Q: What does r²SCAN+rVV10 give for AgUSe3 [R-3]?
A: The formation energy is -0.92 eV/atom.

Task: estimate the r²SCAN+rVV10 result for silver indium diselenide (AgInSe₂) [#160].
Answer: states at the Fermi level 0.18 per eV per atom

Q: What does r2SCAN meta-GGA give for W₂Ni₃Ir₄ [#12]?
A: The plasma frequency is 3.70 eV, the rms Fermi velocity is 2.72 ×10⁵ m/s, the resistivity times mean free path is 11.1 ×10⁻¹⁶ Ω m², the lowest plasma frequency is 3.48 eV, the highest plasma frequency is 3.95 eV and the resistivity times mean free path along best axis is 10.2 ×10⁻¹⁶ Ω m².

Q: What does r²SCAN + SOC give for Co₅Ir [#12]?
A: The spin magnetisation is 1.75 T.

Task: estimate the LAK result for aluminum monoxycarbide (Al₂CO) [#122].
Answer: theoretical band gap 2.62 eV

Q: What does r²SCAN + SOC give for Cs2PdI2Br4 [I4/mmm] (remark: The undoped crystal's own electrons and holes change the coefficient by 10 μV/K or more up to 10¹⁹ per cm³ at 600 K and up to 10²⁰ at 900 K, and the second set's often at heavier doping and lower temperature too. Those values, of which some even have their sign reversed, hang on the gap, and on giving electrons and holes the same relaxation time. r2SCAN usually makes a gap too narrow. HSE06 gives these bands a gap of 1.02 eV)?
A: The undoped conductivity over relaxation time (a, 300 K) is 0.00013 ×10¹⁸ per Ω m s, the undoped conductivity over relaxation time (a, 600 K) is 0.024 ×10¹⁸ per Ω m s, the undoped conductivity over relaxation time (a, 900 K) is 0.17 ×10¹⁸ per Ω m s, the undoped conductivity over relaxation time (c, 300 K) is 0.0015 ×10¹⁸ per Ω m s, the undoped conductivity over relaxation time (c, 600 K) is 0.35 ×10¹⁸ per Ω m s and the undoped conductivity over relaxation time (c, 900 K) is 3.0 ×10¹⁸ per Ω m s.

Task: estimate the TPSS result for a neutral vacant aluminum site (site 2 of 2) in ZnAl₄O₇ [#15] (48-atom cell, from the pure elements) (remark: doubtful: it includes the strain energy of another functional's geometry).
Answer: formation energy 12.55 eV

Q: What does r²SCAN+rVV10 give for amorphous Si₃₆Se₃₃Te₃₁ (remark: a learned potential made the glass)?
A: The density is 3.788 g/cm³, the Young's modulus is 16.200 GPa, the mean coordination is 2.737, the mean bond length is 2.409 Å and the formation energy is -0.180 eV/atom.

Task: estimate the r2SCAN meta-GGA result for MgRh₂Si₂ [#139].
Answer: plasma frequency 5.02 eV, rms Fermi velocity 6.64 ×10⁵ m/s, resistivity times mean free path 13.2 ×10⁻¹⁶ Ω m², lowest plasma frequency 4.59 eV, highest plasma frequency 5.79 eV and resistivity times mean free path along best axis 10.1 ×10⁻¹⁶ Ω m²

Task: estimate the r²SCAN+U result for SrCuMg(PO4)2 [P-1].
Answer: formation energy -2.66 eV/atom

Task: estimate the r2SCAN meta-GGA result for the (110) surface of Mn4Ru3Ga2 [P-1].
Answer: work function 3.99 eV

Task: estimate the r²SCAN+D4 result for Ag₃CuS₂ [#88] (+1.6% biaxial strain in the (001) plane).
Answer: theoretical band gap 1.39 eV
As measured, unstrained Ag3CuS2 (tetragonal, I41/amd) has a band gap of 1.05 eV (298 K, direct, approximate value).

Task: estimate the r2SCAN meta-GGA result for SrRuIrSn₂ [#129].
Answer: plasma frequency 3.77 eV, rms Fermi velocity 4.38 ×10⁵ m/s, resistivity times mean free path 16.7 ×10⁻¹⁶ Ω m², lowest plasma frequency 2.40 eV, highest plasma frequency 4.29 eV and resistivity times mean free path along best axis 13.1 ×10⁻¹⁶ Ω m²

Task: estimate the r²SCAN+rVV10 result for RbTlAgBr₆ [#5].
Answer: largest spin moment within a sphere 0.31 μB

Task: estimate the r2SCAN meta-GGA result for YPdAl₂ [#63].
Answer: formation energy -0.84 eV/atom

Q: What does HSE06 + SOC give for the junction between InAs₁₋ₓSbₓ (x = 0.1875) and GaAs₁₋ₓSbₓ (x = 0.8125) on a (001) GaSb substrate?
A: The electron barrier from the first layer into the second is 0.587 eV, the hole barrier from the first layer into the second is -0.326 eV, the theoretical first layer's gap is 0.111 eV and the theoretical second layer's gap is 0.371 eV.

Task: estimate the r²SCAN+rVV10 result for Cu₂Sb₂Se₅ [#12].
Answer: elastic constant (C44) 22.4 GPa, elastic constant (C55) 8.8 GPa, elastic constant (C66) 5.1 GPa, elastic constant (C15) 1.0 GPa, elastic constant (C25) -1.7 GPa and elastic constant (C35) -5.7 GPa

Q: What does r2SCAN meta-GGA give for Y4AsP2S [P2/m]?
A: The states at the Fermi level per eV per atom of its element (Y 4d) is 0.32, the states at the Fermi level per eV per atom of its element (As 4s) is 0.001, the states at the Fermi level per eV per atom of its element (As 4p) is 0.072, the states at the Fermi level per eV per atom of its element (P 3p) is 0.059 and the states at the Fermi level per eV per atom of its element (S 3p) is 0.046.

Q: What does r2SCAN meta-GGA give for Ba3S2Se [P-3m1]?
A: The mean electron effective mass is 0.44 m_e.

Task: estimate the r2SCAN meta-GGA result for the indium-vacancy pair (In(Ga)–Va(Ga)) in beta-gallium(III) oxide [#12] (remark: In_Ga–v_Ga(-3) may not be converged; In_Ga–v_Ga can rearrange into a lower defect).
Answer: transition level above valence band (-2/-3) 1.47 eV

Task: estimate the r²SCAN+rVV10 result for Tl2CS3 [C2/c].
Answer: elastic constant (C44) 6.8 GPa, elastic constant (C55) 9.0 GPa, elastic constant (C66) 14.7 GPa, elastic constant (C15) -2.2 GPa, elastic constant (C25) 2.8 GPa and elastic constant (C35) 2.6 GPa

Task: estimate the r²SCAN with HSE06 band edges result for a substitutional nickel impurity at the germanium site in Sr₃GeO₅ [#130] (in the growth that favours it most) (remark: further charges may be stable).
Answer: formation energy with Fermi level in mid gap -0.22 eV

Task: estimate the r²SCAN+rVV10 result for La₂MnScSe₆ [#14].
Answer: bulk over shear modulus 2.28, longitudinal sound speed 4.26 km/s, transverse sound speed 2.24 km/s, mean sound speed 2.51 km/s, Debye temperature 256 K and minimum lattice thermal conductivity 0.57 W/(m K)

Task: estimate the MACE-MPA-0 (machine-learned potential) result for Cu₃Ag [#194].
Answer: formation energy 0.08 eV/atom

Q: What does MACE-MPA-0+D3(BJ) (machine-learned potential) give for Ba₂AlBiO₆ [#225]?
A: The shear modulus (Hill average) is 75.60 GPa, the Young's modulus (Hill average) is 189.9 GPa, the elastic constant C11 is 205.6 GPa, the elastic constant C12 is 92.01 GPa, the elastic constant C44 is 91.56 GPa and the Poisson's ratio (Hill average) is 0.256.

Q: What does r2SCAN meta-GGA give for Rb₃ScV₂O₈ [#164]?
A: The r2SCAN gap without the coupling is 3.54 eV.

Task: estimate the r²SCAN+U result for bismuth nickelate (BiNiO₃) [#146].
Answer: sizes of spin moments (with spin-orbit coupling, Ni) 1.67 μB

Task: estimate the the RPA on formation and cohesion (on r²SCAN's orbitals) result for AcPt2In [P63/mmc].
Answer: cohesive energy by the RPA 5.25 eV per atom

Q: What does r²SCAN+rVV10 give for C₆H₈BrN [#62]?
A: The field gradient Vzz (N) is 1.95 ×10²¹ V/m², the field gradient's asymmetry (N) is 0.56, the quadrupole coupling size (N) is 0.966 MHz, the highest NQR line (N) is 0.861 MHz, the field gradient Vzz (Br) is 6.44 ×10²¹ V/m² and the field gradient's asymmetry (Br) is 0.31.

Q: What does r2SCAN meta-GGA give for Li₃UNp₂S₆ [#12]?
A: The energy above hull is 42 meV/atom, the cohesive energy is 4.89 eV/atom, the density is 5.90 g/cm³ and the formation energy with spin-orbit coupling is -1.785 eV/atom.

Task: estimate the HSE06 + SOC result for the junction between AlₓGa₁₋ₓP (x = 0.8125) and GaP on a (001) GaP substrate.
Answer: electron barrier from the first layer into the second 0.488 eV, hole barrier from the first layer into the second -0.478 eV, theoretical first layer's gap 2.21 eV and theoretical second layer's gap 2.22 eV

Task: estimate the r²SCAN+U result for U(PO4)Cl [Cmcm].
Answer: mean Bader basin volume (U) 16.9 Å³, mean Bader basin volume (P) 2.8 Å³, mean Bader basin volume (O) 15.2 Å³ and mean Bader basin volume (Cl) 28.0 Å³